Computed values

GaAl3SbPAs2 (space group Amm2) / DFT (PBEsol) / unit cell volume: 377.6 Å³ / number of atoms in the cell: 16
Nb6FeSn2 (space group P-62m) / PET-OMat-S (machine-learned potential) / volume of the unit cell (9 atoms): 166.6 Å³
Sc2CuGa3 (space group Pmm2) / r2SCAN+rVV10 / volume of the conventional unit cell (6 atoms): 100.9 Å³
Li3Cu3MnO8 (space group R-3m) / r2SCAN+U / unit cell volume (hexagonal axes): 412.6 Å³ / number of atoms in the cell: 45 / volume per atom: 9.170 Å³
FeNbTe2 (space group Pmna) / r2SCAN+rVV10 / unit cell volume: 377.3 Å³ / number of atoms in the cell: 16 / volume per atom: 23.58 Å³
RbRa2IO6 (space group R-3) / DFT (r2SCAN) / cell volume (hexagonal axes): 533.4 Å³ / number of formula units Z: 3
In2AuBi3 (space group Cm) / hybrid DFT (HSE06) / cell volume V (12 atoms): 339.6 Å³
InAs3O9 (space group Pna2_1) / DFT (r2SCAN) / cell volume (Z = 4): 868.9 Å³ / volume per atom: 16.71 Å³
Ga5P3As2 (space group R3m) / PET-MAD-S 1.6 (machine-learned potential) / conventional cell volume (hexagonal axes): 636.9 Å³ / number of atoms in the cell: 30
Li2CrO4 (space group Cmcm) / DFT (PBEsol) / unit cell volume (Z = 4): 298.0 Å³
PbSi3C4 (space group P3m1) / GFN1-xTB (tight binding) / cell volume V (8 atoms): 100.9 Å³
CuGaTeS (space group Cc) / hybrid DFT (HSE06) / volume of the conventional unit cell (Z = 4): 367.2 Å³